DFT results

## Sr2Rh2Ga (C2/c)
DFT (r2SCAN) results
volume of the conventional unit cell: 459.0 Å³
number of atoms in the cell: 20
volume per atom: 22.95 Å³

## cubic perovskite lanthanum gallate
DFT (r2SCAN) results
unit-cell volume: 58.53 Å³
number of formula units Z: 1
volume per atom: 11.71 Å³

## beryllium silver tin telluride (BeAg₂SnTe₄) (I4̄2m)
r2SCAN+D3(BJ)-ATM results
unit cell volume (Z = 2): 478.0 Å³

## barium lead titanium oxide (BaPbTi₂O₆) (Fm3̄m)
PET-OMat-S+D3(BJ) (machine-learned potential) results
unit cell volume (Z = 4): 502.7 Å³
volume per atom: 12.57 Å³

## Sc2Zr2NbGa3 (I4/m)
DFT (PBE) results
cell volume (32 atoms): 620.8 Å³

## indium gallium oxide (InGaO₃) (R3̄)
DFT (r2SCAN) results
unit cell volume (hexagonal axes, 30 atoms): 333.8 Å³

## yttrium cobalt phosphide (YCo₃P₂) (C2/m)
DFT (r2SCAN) results
unit cell volume (36 atoms): 463.7 Å³

## MgHf intermetallic (P3̄m1)
DFT (r2SCAN) results
unit cell volume (4 atoms): 90.56 Å³

## ZnO₂ (zinc peroxide) (Pa3̄)
DFT (r2SCAN) results
cell volume V (12 atoms): 115.7 Å³

## InGa₂Zn intermetallic (Pmmm)
DFT (r2SCAN) results
conventional cell volume (4 atoms): 77.38 Å³
volume per atom: 19.35 Å³

## ordered Ga₀.₅Al₁.₅O₃ (Pna2₁)
DFT (r2SCAN) results
cell volume V (40 atoms): 368.4 Å³

## Co4NiPt4Cu (Cm)
MACE-MPA-0 (machine-learned potential) results
cell volume (20 atoms): 264.6 Å³

## LaScSb₂O₆ (R3m)
SevenNet-0+D3(BJ) (machine-learned potential) results
cell volume (hexagonal axes, 30 atoms): 537.0 Å³

## scandium hafnium phosphide (Sc₂HfP₂) (Immm)
OFR2 results
cell volume V: 202.0 Å³
number of atoms in the cell: 10

## lammerite-β (copper(II) arsenate)
DFT (r2SCAN) results
unit cell volume: 618.8 Å³
number of atoms in the cell: 52

## Ba₅PdAg intermetallic (P2₁/m)
DFT (r2SCAN) results
unit-cell volume: 678.3 Å³
number of atoms in the cell: 14
volume per atom: 48.45 Å³